Calculated properties

## VCuGe2 (P4/nmm)
DFT (r2SCAN) results
avg. Bader vol. (V): 10.7 Å³
avg. Bader vol. (Cu): 12.1 Å³
avg. Bader vol. (Ge): 16.4 Å³